* CsGaSn5 (space group I-4m2): PBE cell volume (14 atoms) 526.0 Å³, volume per atom 37.57 Å³
* monoclinic SbB3O6 (space group C2): r²SCAN+D4 unit cell volume 216.0 Å³, number of atoms in the cell 20
* trigonal ZrTi4Se10 (space group P-3m1): optPBE-vdW unit cell volume 354.5 Å³, number of formula units Z 1, volume per atom 23.63 Å³
* hexagonal RuSrO3 (space group P63/mmc): SevenNet-l3i5 (machine-learned potential) volume of the unit cell 386.0 Å³, number of atoms in the cell 30
* stannite SnCdCu2Se4 (space group I-42m): B3LYP unit cell volume 419.2 Å³, number of atoms in the cell 16
* tetragonal CuK4CsO2S (space group P4/mmm): PBEsol unit cell volume 248.4 Å³, number of atoms in the cell 9, volume per atom 27.61 Å³
* trigonal FeMn2O6 (space group P-31m): r²SCAN+U+rVV10 cell volume V 93.24 Å³, number of atoms in the cell 9
* cubic Tl3Au (space group Pm-3m): r²SCAN unit cell volume (Z = 1) 106.4 Å³, volume per atom 26.61 Å³